CuCdGaS3 in Cm; Boltzmann equation in r²SCAN; relative coherence contribution to the lattice thermal conductivity at room temperature (r2SCAN) 2.00 %; max-to-min anisotropy ratio of the phonon thermal conductivity at room temperature from r²SCAN BTE calculations 1.35; lowest directional κL at room temperature (r2SCAN, phonon BTE) 5.36 W m-1 K-1; mean relative phonon linewidth at room temperature (r2SCAN) 2.4 %; mean κ_lat at room temperature obtained by solving the phonon Boltzmann equation with r2SCAN force constants 6.22 W m-1 K-1
Zn2AlO2N in Cmc21; Boltzmann equation in r²SCAN; relative coherence contribution to the lattice thermal conductivity at room temperature (r2SCAN) 0.74 %; max-to-min anisotropy ratio of the phonon thermal conductivity at room temperature from r²SCAN BTE calculations 1.13; lowest directional κL at room temperature (r2SCAN, phonon BTE) 23.57 W m-1 K-1; mean relative phonon linewidth at room temperature (r2SCAN) 1.0 %; mean κ_lat at room temperature obtained by solving the phonon Boltzmann equation with r2SCAN force constants 25.53 W m-1 K-1